BLaPt₂ (P6₂22, #180) by r2SCAN -> a-axis thermal pressure coefficient at 300 K 4.0 MPa/K, ∂Pb/∂T at constant strain at 300 K 4.0 MPa/K, thermal pressure coefficient along the c axis at 300 K 3.4 MPa/K
rhombohedral lanthanum gallate by r2SCAN -> a-axis thermal pressure coefficient at 300 K 4.4 MPa/K, ∂Pb/∂T at constant strain at 300 K 4.4 MPa/K, thermal pressure coefficient along the c axis at 300 K 6.4 MPa/K
B₄Mn₃ (Immm, #71) by r2SCAN -> a-axis thermal pressure coefficient at 300 K 5.1 MPa/K, ∂Pb/∂T at constant strain at 300 K 4.9 MPa/K, thermal pressure coefficient along the c axis at 300 K 4.8 MPa/K
BaS₃Te (Pnma, #62) by r2SCAN+rVV10 -> a-axis thermal pressure coefficient at 300 K 1.9 MPa/K, ∂Pb/∂T at constant strain at 300 K 1.9 MPa/K, thermal pressure coefficient along the c axis at 300 K 1.8 MPa/K
Al₆C₃N₂ (R3̄m, #166) by r2SCAN -> a-axis thermal pressure coefficient at 300 K 2.2 MPa/K, ∂Pb/∂T at constant strain at 300 K 2.2 MPa/K, thermal pressure coefficient along the c axis at 300 K 2.8 MPa/K
MgCdGe2P4 (I-4) by r2SCAN -> a-axis thermal pressure coefficient at 300 K 1.2 MPa/K, ∂Pb/∂T at constant strain at 300 K 1.2 MPa/K, thermal pressure coefficient along the c axis at 300 K 0.96 MPa/K
CNTi₂ (P4/mmm, #123) by r2SCAN -> a-axis thermal pressure coefficient at 300 K 5.7 MPa/K, ∂Pb/∂T at constant strain at 300 K 5.7 MPa/K, thermal pressure coefficient along the c axis at 300 K 5.5 MPa/K
CuORb (I4/mmm, #139) by r2SCAN -> a-axis thermal pressure coefficient at 300 K 1.6 MPa/K, ∂Pb/∂T at constant strain at 300 K 1.6 MPa/K, thermal pressure coefficient along the c axis at 300 K 2.0 MPa/K